Simulation summary

| formula | symmetry | system | method | unrelaxed formation energy [eV] | change of net moment [μB] |
|---|---|---|---|---|---|
| Ni3P | Pnma | neutral Vac_Ni, Wyckoff 8d, x = 0.17, y = 0.06, z = 0.62, nickel-rich growth | r²SCAN | 0.87 | 0.0 |